First-principles data

elpasolite YNaRb2F6 (100) (Fm-3m) (outermost layer a half-occupied layer of Rb2F2, subsurface NaYF4) was studied in DFT (r2SCAN), where its energy of occupied surface states above the valence band maximum equals 0.19 eV and its directionally averaged tensile surface stress equals 0.4 N/m. Within r2SCAN+U, kutnohorite CaMnC2O6 (0001) (outermost layer a half-occupied layer of Ca, subsurface CO3) is found to have an energy of occupied surface states above the valence band maximum of 0.43 eV, a lowest empty surface level below the bottom of the conduction band of 0.21 eV and a directionally averaged tensile surface stress of 0.2 N/m. VHfSrO5 (100) (C2/c) (outermost layer O, subsurface O and SrHfVO) was studied in r2SCAN+U, where its energy of occupied surface states above the valence band maximum equals 0.18 eV and its directionally averaged tensile surface stress equals 2.0 N/m. βII-ZnLi2SiO4 (010) (outermost layer Li2O2, subsurface ZnSiO) was studied in DFT (r2SCAN), where its energy of occupied surface states above the valence band maximum equals 0.21 eV and its directionally averaged tensile surface stress equals -0.1 N/m. cubic TaYBa2O6 (110) (outermost layer 2 O, subsurface Ba2YTaO2) was studied in DFT (r2SCAN), where its energy of occupied surface states above the valence band maximum equals 0.44 eV, its lowest empty surface level below the bottom of the conduction band equals 0.70 eV and its directionally averaged tensile surface stress equals 0.0 N/m. Within DFT (r2SCAN), alpha-Zn3P2O8 (001) (outermost layer ZnO, subsurface O) is found to have an energy of occupied surface states above the valence band maximum of 0.47 eV and a directionally averaged tensile surface stress of -1.0 N/m. Within r2SCAN+rVV10, the (100) surface of Tl2Au2P2Se6 (C2/m) (ending in Tl over Se and 2 Se) is found to have an energy of occupied surface states above the valence band maximum of 0.11 eV and a directionally averaged tensile surface stress of 0.1 N/m. Within r2SCAN+rVV10, a (10-10)-oriented surface of greenockite (CdS) (outermost layer CdS, subsurface CdS) is found to have an energy of occupied surface states above the valence band maximum of 0.15 eV and a directionally averaged tensile surface stress of 0.0 N/m. Within DFT (r2SCAN), LiNa3P2O7 (001) (C2221) (outermost layer a half-occupied layer of Na, subsurface O) is found to have an energy of occupied surface states above the valence band maximum of 0.11 eV, a lowest empty surface level below the bottom of the conduction band of 0.30 eV and a directionally averaged tensile surface stress of 0.0 N/m. Sn2MgF6 (010) (P21/c) (outermost layer F, subsurface F and SnF) was studied in DFT (r2SCAN), where its energy of occupied surface states above the valence band maximum equals 0.23 eV and its directionally averaged tensile surface stress equals 0.1 N/m. Within DFT (r2SCAN), BaKPO4 (100) (Pnma) (outermost layer Ba, subsurface O) is found to have an energy of occupied surface states above the valence band maximum of 0.39 eV and a directionally averaged tensile surface stress of 0.0 N/m. Within r2SCAN+rVV10, α-CsCl (321) (Pm-3m) (outermost layer a half-occupied layer of CsCl, subsurface CsCl) is found to have an energy of occupied surface states above the valence band maximum of 0.16 eV and a directionally averaged tensile surface stress of 0.2 N/m. SmCsS2 (10-14) (R-3m) (outermost layer S, subsurface CsSm) was studied in r2SCAN+rVV10 (remark: 4f levels left out), where its energy of occupied surface states above the valence band maximum equals 0.18 eV and its directionally averaged tensile surface stress equals 0.5 N/m. SrGeWO6 (11-20) (P312) (outermost layer a half-occupied layer of O, subsurface a half-occupied layer of O and O) was studied in DFT (r2SCAN), where its energy of occupied surface states above the valence band maximum equals 0.75 eV and its directionally averaged tensile surface stress equals -0.9 N/m. Within r2SCAN+U, NiP2O6 (110) (C2/c) (outermost layer Ni, subsurface a half-occupied layer of Ni and O) is found to have an energy of occupied surface states above the valence band maximum of 0.31 eV, a lowest empty surface level below the bottom of the conduction band of 2.44 eV and a directionally averaged tensile surface stress of -0.9 N/m. Within DFT (r2SCAN), CuLa3O2S3 (013) (Pnma) (outermost layer O, subsurface CuO) is found to have an energy of occupied surface states above the valence band maximum of 0.26 eV and a directionally averaged tensile surface stress of 1.4 N/m. MoVCrO7 (010) (P-1) (outermost layer O, subsurface CrO2) was studied in r2SCAN+U, where its energy of occupied surface states above the valence band maximum equals 0.11 eV, its lowest empty surface level below the bottom of the conduction band equals 0.12 eV and its directionally averaged tensile surface stress equals 0.8 N/m. Within DFT (r2SCAN), Ba3ScCO3F7 (221) (Cmcm) (outermost layer F, subsurface O) is found to have an energy of occupied surface states above the valence band maximum of 0.64 eV and a directionally averaged tensile surface stress of 0.6 N/m. Within r2SCAN+rVV10, ordered AlSb0.25As0.75 (210) (P-43m) (outermost layer a half-occupied layer of SbAs, subsurface Al) is found to have an energy of occupied surface states above the valence band maximum of 1.00 eV and a directionally averaged tensile surface stress of 1.3 N/m. The (001) surface of CaCuP2O7 (P21/c) (ending in half a plane of O over P, O, O, half a plane of O and Cu) was studied in DFT (r2SCAN), where its energy of occupied surface states above the valence band maximum equals 0.68 eV and its directionally averaged tensile surface stress equals 2.2 N/m. The (110) surface of KSm(SO4)2·H2O (P21/c) (ending in O over KO and KH) was studied in DFT (r2SCAN) (remark: 4f levels left out), where its energy of occupied surface states above the valence band maximum equals 0.54 eV, its lowest empty surface level below the bottom of the conduction band equals 0.33 eV and its directionally averaged tensile surface stress equals 0.0 N/m. KAuI4O12 (100) (C2) (outermost layer a half-occupied layer of O, subsurface a half-occupied layer of O and I) was studied in DFT (r2SCAN), where its energy of occupied surface states above the valence band maximum equals 0.23 eV and its directionally averaged tensile surface stress equals 0.6 N/m. The (101) surface of SrZnO2 (Pnma) (ending in Zn over Sr and O) was studied in DFT (r2SCAN), where its energy of occupied surface states above the valence band maximum equals 0.12 eV, its lowest empty surface level below the bottom of the conduction band equals 0.15 eV and its directionally averaged tensile surface stress equals 0.0 N/m. Within r2SCAN+U+rVV10, CoCs3Cl5 (101) (I4/mcm) (outermost layer a half-occupied layer of Cl, subsurface Cl and Cs) is found to have an energy of occupied surface states above the valence band maximum of 0.83 eV, a lowest empty surface level below the bottom of the conduction band of 0.13 eV and a directionally averaged tensile surface stress of 0.1 N/m. InYBa2Te5 (010) (Cmc21) (outermost layer Te, subsurface Te) was studied in r2SCAN+rVV10, where its energy of occupied surface states above the valence band maximum equals 0.53 eV and its directionally averaged tensile surface stress equals 0.3 N/m. Within r2SCAN+U, CrLiP2O7 (001) (P21) (outermost layer O, subsurface PO and O) is found to have an energy of occupied surface states above the valence band maximum of 0.99 eV, a lowest empty surface level below the bottom of the conduction band of 0.31 eV and a directionally averaged tensile surface stress of 0.0 N/m.